DFT results

Task: estimate the r²SCAN+rVV10 result for monoclinic K2Sn2Se5 [C2/c, No. 15] (at 300 K).
Answer: frequency ω at which the normalized cumulative κ_L reaches 50% 23 cm⁻¹ and frequency ω at which the normalized cumulative κ_L reaches 90% 80 cm⁻¹